First-principles data

With r²SCAN, we obtain for Ni10Co7Fe6Si7O40 (space group Pm, monoclinic) a V/N of 9.7 Å³ per atom.
Calculations on K2VSe3 (space group P-1, triclinic) with r²SCAN yield a mean sphere-integrated spin moment per V atom of 0.51 μ_B.
With r²SCAN, we obtain for TaRhGa (space group P63/mmc, hexagonal) a V/N of 15.1 Å³ per atom.
Calculations on P42/mnm MgF2(110) on Fm-3m Li2Te(110) with r²SCAN+rVV10 with HSE06 band edges yield a valence band offset (film relative to the substrate) of -6.02 eV and a conduction band offset (film relative to the substrate) of 0.69 eV.
With r²SCAN, we obtain for Ba3MgSi2 (space group Ibam, orthorhombic) (T = 600 K) a frequency below which phonons contribute 50% of κ_L of 32 cm^-1 and a frequency below which phonons contribute 90% of κ_L of 78 cm^-1.
Calculations on the Mössbauer signal from 151Eu nuclei in EuEr2S4 (space group Pnma, orthorhombic) with r²SCAN yield a δ(Eu) relative to EuF3 of -12.6 mm/s, an e²qQ for Eu of -2.01 mm/s, a V_zz(Eu) of -1.60 ×10²¹ V/m² and an asymmetry parameter of the electric field gradient at Eu of 0.36.
With GGA-PBEsol, we obtain for the (001) surface of WRu2 (space group I41/amd) (5.9 Å film) a work function of 5.00 eV.
With r²SCAN, we obtain for Mo3CrRh12 (space group P-6m2, hexagonal) an E_form of -0.23 eV atom⁻¹.